Al3NPAs in Imm2, orthorhombic by r²SCAN → cell volume V 204.8 Å³, number of atoms in the cell 12
VCdRbCl6 in C2, monoclinic by r2SCAN+U+rVV10 → cell volume V 525.6 Å³, number of atoms in the cell 18
W3MoNb4B4 in Cm, monoclinic by r²SCAN → cell volume V (24 atoms) 310.0 Å³
Ba4Ti3O10 in Cmce by r²SCAN → cell volume V (68 atoms) 944.3 Å³